With r²SCAN, we obtain for SrNi5P2 (space group Immm, No. 71) a mean Bader basin volume (Sr) of 16.3 Å³, a mean Bader basin volume (Ni) of 12.6 Å³ and a mean Bader basin volume (P) of 14.7 Å³.
With r²SCAN, we obtain for Ti4NbAu3 (space group P4/mmm, No. 123) a mean Bader basin volume (Ti) of 11.2 Å³, a mean Bader basin volume (Nb) of 20.6 Å³ and a mean Bader basin volume (Au) of 24.0 Å³.
Calculations on NaUVO5 (space group C2/c) with r2SCAN+U yield a mean Bader basin volume (Na) of 9.5 Å³, a mean Bader basin volume (U) of 15.6 Å³, a mean Bader basin volume (V) of 8.5 Å³ and a mean Bader basin volume (O) of 17.0 Å³.
Calculations on La2CuTiS5 (space group Cmc21, No. 36) with r²SCAN yield a mean Bader basin volume (La) of 20.2 Å³, a mean Bader basin volume (Cu) of 12.4 Å³, a mean Bader basin volume (Ti) of 10.2 Å³ and a mean Bader basin volume (S) of 24.5 Å³.
Calculations on MnAu5Al2 (space group Pbam, No. 55) with r²SCAN yield a mean Bader basin volume (Mn) of 10.5 Å³, a mean Bader basin volume (Au) of 21.4 Å³ and a mean Bader basin volume (Al) of 7.5 Å³.
With r2SCAN+U, we obtain for Cu3B2P2O9(HPO4)(OH)2 (space group Cc, No. 9) a mean Bader basin volume (Cu) of 9.6 Å³, a mean Bader basin volume (H) of 1.6 Å³, a mean Bader basin volume (B) of 1.1 Å³, a mean Bader basin volume (P) of 2.7 Å³ and a mean Bader basin volume (O) of 13.7 Å³.
Calculations on Ba2NpSnS6 (space group P21/c, No. 14) with r2SCAN+rVV10 yield a mean Bader basin volume (Ba) of 26.7 Å³, a mean Bader basin volume (Np) of 18.7 Å³, a mean Bader basin volume (Sn) of 14.3 Å³ and a mean Bader basin volume (S) of 29.1 Å³.
With r²SCAN, we obtain for SmMnSbO (space group P4/nmm) a mean Bader basin volume (Sm) of 17.4 Å³, a mean Bader basin volume (Mn) of 15.0 Å³, a mean Bader basin volume (Sb) of 35.5 Å³ and a mean Bader basin volume (O) of 13.5 Å³.
Calculations on SrCuAs (space group P63/mmc) with r²SCAN yield a mean Bader basin volume (Sr) of 18.8 Å³, a mean Bader basin volume (Cu) of 18.2 Å³ and a mean Bader basin volume (As) of 30.0 Å³.
With r²SCAN, we obtain for Mg2Ag5Sn2 (space group Amm2) a mean Bader basin volume (Mg) of 7.3 Å³, a mean Bader basin volume (Ag) of 22.0 Å³ and a mean Bader basin volume (Sn) of 27.9 Å³.
Calculations on SrV2F12 (space group P-4m2, No. 115) with r2SCAN+rVV10 yield a mean Bader basin volume (Sr) of 16.1 Å³, a mean Bader basin volume (V) of 5.7 Å³ and a mean Bader basin volume (F) of 14.8 Å³.
With r²SCAN, we obtain for Ca2PtZn3 (space group P63/mmc) a mean Bader basin volume (Ca) of 13.9 Å³, a mean Bader basin volume (Pt) of 28.0 Å³ and a mean Bader basin volume (Zn) of 19.1 Å³.
With r²SCAN, we obtain for KZnUN3 (space group P21/m) a mean Bader basin volume (K) of 21.6 Å³, a mean Bader basin volume (Zn) of 13.4 Å³, a mean Bader basin volume (U) of 16.1 Å³ and a mean Bader basin volume (N) of 17.2 Å³.
With r2SCAN+rVV10, we obtain for Rb4AuOI (space group Cmcm, No. 63) a mean Bader basin volume (Rb) of 29.4 Å³, a mean Bader basin volume (Au) of 55.8 Å³, a mean Bader basin volume (O) of 19.9 Å³ and a mean Bader basin volume (I) of 61.1 Å³.
Calculations on SrNiGe2 (space group R-3m) with r²SCAN yield a mean Bader basin volume (Sr) of 19.6 Å³, a mean Bader basin volume (Ni) of 15.9 Å³ and a mean Bader basin volume (Ge) of 22.7 Å³.
Calculations on C14H10N4 (space group P-1) with r2SCAN+rVV10 yield a mean Bader basin volume (C) of 10.1 Å³, a mean Bader basin volume (H) of 5.9 Å³ and a mean Bader basin volume (N) of 14.2 Å³.
With r2SCAN+rVV10, we obtain for La5C2Br9 (space group Pnma, No. 62) a mean Bader basin volume (La) of 22.3 Å³, a mean Bader basin volume (C) of 14.9 Å³ and a mean Bader basin volume (Br) of 35.5 Å³.
Calculations on TaFe2B (space group Cmcm) with r²SCAN yield a mean Bader basin volume (Ta) of 13.0 Å³, a mean Bader basin volume (Fe) of 11.1 Å³ and a mean Bader basin volume (B) of 9.1 Å³.
With r²SCAN, we obtain for Ti3Nb2Rh (space group Cmmm, No. 65) a mean Bader basin volume (Ti) of 11.3 Å³, a mean Bader basin volume (Nb) of 21.1 Å³ and a mean Bader basin volume (Rh) of 22.1 Å³.
With r²SCAN, we obtain for PdAuF6 (space group P-1, No. 2) a mean Bader basin volume (Pd) of 10.7 Å³, a mean Bader basin volume (Au) of 17.6 Å³ and a mean Bader basin volume (F) of 13.5 Å³.
Calculations on K6GaAs3 (space group P21/m, No. 11) with r2SCAN+rVV10 yield a mean Bader basin volume (K) of 23.1 Å³, a mean Bader basin volume (Ga) of 22.0 Å³ and a mean Bader basin volume (As) of 47.8 Å³.
Calculations on C21H16N2 (space group P-1, No. 2) with r2SCAN+rVV10 yield a mean Bader basin volume (C) of 10.6 Å³, a mean Bader basin volume (H) of 6.4 Å³ and a mean Bader basin volume (N) of 18.2 Å³.
Calculations on Eu2Au6Al3 (space group R-3c, No. 167) with r²SCAN yield a mean Bader basin volume (Eu) of 19.4 Å³, a mean Bader basin volume (Au) of 26.2 Å³ and a mean Bader basin volume (Al) of 8.5 Å³.
With r2SCAN+rVV10, we obtain for CuGeSe3 (space group P21/m, No. 11) a mean Bader basin volume (Cu) of 14.6 Å³, a mean Bader basin volume (Ge) of 15.7 Å³ and a mean Bader basin volume (Se) of 29.3 Å³.